Q: What does r2SCAN meta-GGA give for the Y-Hf-Pd compound YHf3Pd12 [P4/mmm]?
A: The nearest neighbours (Hf–Pd) is 2.76 Å, the nearest neighbours (Pd–Pd) is 2.80 Å and the nearest neighbours (Y–Pd) is 2.83 Å.